Na2MnSiO4 (Pc)
functional: derived from displacements and Berry phases for the dielectric response (r²SCAN)
average frequency ω<sub>avg</sub> of the polar lattice vibrations: 293 cm-1